Calculated properties

At the DFT-HSE06 level, the Ba5SnS6 (010) surface (C2/m) (13.3 Å thin film) shows a surface ionization energy of 3.40 eV. At the DFT-r2SCAN level, La3TiSe6 (Cmc21) shows a mean field temperature of 15 K, a Curie Weiss temperature of 15 K, a magnon bandwidth of 12 meV and an exchange stiffness of 0.09 pJ/m. At the DFT-r2SCAN level, Rh2ZnIn (Fm-3m) shows an electrons per atom (filled shells, In 5p) of 2.3 and a band centre from the Fermi level (filled shells, In 5p) of -3.69 eV. At the DFT-r2SCAN level, ZnGeF6 (R-3) shows an electron mass (in the ab plane) of 0.57 m_e and an electron mass (along c) of 0.50 m_e. At the r2SCANh level, Sr24Sn3CO32 (Pm-3m) shows a volume of 16.9 Å³/atom. According to DFT (LDA), Al5P2AsSb2 (R3m) (remark: doubtful: it includes the strain energy of another functional's geometry) has an energy of formation of -0.34 eV/atom. At the DFT-r2SCAN level, Ca3PtN (Pnma) shows a permittivity at 633 nm (ε1) of 3.5 and a permittivity at 633 nm (ε2) of 6.1. According to DFT-HSE06, TiN (Pm-3m) has a net moment of 0.15 μB/atom. According to DFT-r2SCAN, the neutral palladium vacancy in Pd5Te (C2/m) (Wyckoff position 4i (0.33, 0, 0.85), Pd-rich limit) has a unrelaxed formation energy of 0.79 eV and a change of net moment of 0.0 μB. According to DFT-r2SCAN, Hf2TiN (Immm) has a shear modulus of 89.7 GPa, a Young's modulus of 228 GPa, a Poisson ratio of 0.27, a density of 10.7 g/cm³, a hydrostatic bulk modulus of 165 GPa and a universal anisotropy index of 0.25. According to DFT-r2SCAN, FeCo7Si16 (Fm-3m) has a bulk modulus of 197 GPa. At the DFT-r2SCAN level, Ni6Ir2Si (C2/m) shows a states at Fermi level with spin-orbit coupling of 0.92 per eV per atom and a cohesive energy with spin-orbit coupling of 5.12 eV/atom. According to DFT-r2SCAN, PdGa6Al (C2/m) has a nearest neighbours (Ga–Ga) of 2.57 Å, a nearest neighbours (Ga–Al) of 2.60 Å and a nearest neighbours (Pd–Ga) of 2.61 Å. At the HSE06+SOC level, LaAs2P3 (P21/m) shows a undoped conductivity over relaxation time (third, 300 K) of 0.14 ×10¹⁸ per Ω m s, a undoped conductivity over relaxation time (third, 600 K) of 0.91 ×10¹⁸ per Ω m s and a undoped conductivity over relaxation time (third, 900 K) of 2.1 ×10¹⁸ per Ω m s. According to r2SCAN+rVV10, TmS2 (P4/nmm) has an energy of formation of -1.96 eV/atom. At the DFT-r2SCAN level, Ca3In11 (Immm) shows an interband ε2 (0.5 eV) of 90, an interband ε2 (0.75 eV) of 64, an interband ε2 (1 eV) of 44, an interband ε2 (1.25 eV) of 40, an interband ε2 (1.5 eV) of 37 and an interband ε2 (2 eV) of 30. According to r2SCAN+rVV10, CaSc4In2S8 (C2/m) has a net moment of 0.00 μB/atom. According to DFT-PBEsol, MoFeP (Pnma) has a bulk modulus of 297 GPa. According to r2SCAN+rVV10, P-3m1 SiTe2(01-11) on Fm-3m PbS(100) (remark: this method failed a lab check: work of separation) has a work of separation of 0.241 J/m². According to r2SCAN+rVV10 shifted to the HSE06 gap, Ba2Ca2BiSbS (I4mm) has a computed onset above band gap of 0.02 eV, an onset of direct absorption at 10 per μm of 1.97 eV, a direct absorption at 589 nm of 13 per μm and an efficiency of an ideal solar cell 0.5 μm thick by direct absorption of 30.3 %. At the TM level, BaCu2P2 (I4/mmm) (remark: doubtful: it includes the strain energy of another functional's geometry) shows an energy of formation of -0.56 eV/atom. According to r2SCAN+rVV10, Bi2Sn6Se9 (Cmcm) has an energy above hull of 34 meV/atom, a cohesive energy of 3.39 eV/atom, a density of 6.50 g/cm³ and a formation energy with spin-orbit coupling of -0.399 eV/atom. As measured, Bi2Sn6Se9 (orthorhombic) has a density of 6.51 g/cm³ (calculated from X-ray cell). According to DFT-r2SCAN, the 121Sb Mössbauer effect in Au5Sb (C2/m) has an isomer shift against InSb (Sb) of -3.70 mm/s, a quadrupole coupling (Sb) of -1.35 mm/s, a field gradient Vzz (Sb) of 3.09 ×10²¹ V/m² and a field gradient's asymmetry (Sb) of 0.20. According to DFT-r2SCAN, Ti2Zn5Sn (Pbam) has an interband ε2 (3 eV) of 10 and an interband ε2 (5 eV) of 17. At the r2SCAN+rVV10 level, Ca2AsI (R-3m) shows a highest phonon frequency of 259 cm-1, a highest longitudinal phonon frequency at gamma of 259 cm-1, a mean phonon frequency of 136 cm-1, a Debye temperature of the mean phonon frequency of 262 K, a widest phonon gap of 13 cm-1 and a zero point energy of 25.4 meV/atom. At the r2SCAN0 level, Y8MnSc7O24 (P-1) (remark: the magnetic order is undecided) shows a net moment of 0.10 μB/atom. According to r2SCAN+SOC, V3Mo2Ru (P4/mmm) has a density of states within about 0.2 eV of the Fermi level of 0.651 states/eV per atom. At the DFT-r2SCAN level, MgSi (P21/m) shows a states at the Fermi level of 0.19 per eV per atom. According to DFT-HSE06, the hydrogen interstitial in MgCd3S4 (P-43m) has a transition level above valence band (+1/-1) of 2.28 eV and a transition level below conduction band (+1/-1) of 0.42 eV. At the r2SCAN+rVV10 level, K2Li2ThTe4 (C2/m) shows a distance to the next valence band of 0.01 eV. At the DFT-r2SCAN level, CaGaB3O7 (Cmme) shows a mean phonon frequency (Ca) of 172 cm-1, a mean phonon frequency (Ga) of 245 cm-1, a mean phonon frequency (B) of 841 cm-1 and a mean phonon frequency (O) of 572 cm-1. At the rSCAN level, TiOs2Sn (Fm-3m) shows an energy of formation of -0.34 eV/atom.